crystal; space group; method; result
orthorhombic PtScGe; Pnma, orthorhombic; r²SCAN; unit cell volume (12 atoms) 208.3 Å³
InSbNAs; P3m1; LDA; "volume of the unit cell 87.26 Å³; number of formula units Z 1"
rutile SnO2; -; GGA-PBEsol; "volume of the unit cell 73.28 Å³; number of atoms in the cell 6; volume per atom 12.21 Å³"
monoclinic V4C2AsP3; Pm, monoclinic; BEEF-vdW; "unit-cell volume 120.2 Å³; number of atoms in the cell 10"
monoclinic Al4GaIn2PAs6; Cm, monoclinic; GGA-PBE; volume of the conventional unit cell (28 atoms) 691.6 Å³
GaAlO3; R3c; GGA-PBEsol; "volume of the conventional unit cell (hexagonal axes, Z = 6) 278.4 Å³; volume per atom 9.279 Å³"
tetragonal In3LiSb2Te2; P-4m2, tetragonal; r2SCAN+rVV10; "volume of the unit cell (Z = 1) 268.9 Å³; volume per atom 33.61 Å³"
orthorhombic PtNa3H4; Pmmm, orthorhombic; GGA-PBEsol; "cell volume 104.6 Å³; number of atoms in the cell 8"
tetragonal ordered W0.75Mo0.25O3; P4, tetragonal; GGA-PBEsol; unit cell volume (16 atoms) 216.2 Å³
Ra2MgUO6; Fm-3m; HSE06; volume of the conventional unit cell (Z = 4) 610.0 Å³
cubic GeF4; I-43m, cubic; rev-vdW-DF2; "unit cell volume 165.8 Å³; number of formula units Z 2; volume per atom 16.58 Å³"
tetragonal Ni2Cu3; P4/mmm, tetragonal; SevenNet-0 (machine-learned potential); cell volume V (Z = 2) 114.2 Å³